V4Rh4Ir5 (space group I4/m); r2SCAN meta-GGA; unscreened Drude plasma energy: 3.48 eV; unscreened plasma energy (minimum over polarisation directions): 3.24 eV; plasmonic FOM (−Re ε/Im ε) at 633 nm: 0.11; solar absorptivity of the opaque material: 30 %; visible light transmittance of a 10 nm film: 8 %; width of the photon-energy range with hyperbolic dispersion: 0.00 eV
La₂Ir₃ZnAs₄ (space group P4̄m2); r2SCAN meta-GGA; unscreened Drude plasma energy: 4.13 eV; unscreened plasma energy (minimum over polarisation directions): 3.19 eV; lowest plasmon excitation energy: 16.62 eV; solar absorptivity of the opaque material: 49 %; visible light transmittance of a 10 nm film: 34 %; width of the photon-energy range with hyperbolic dispersion: 0.00 eV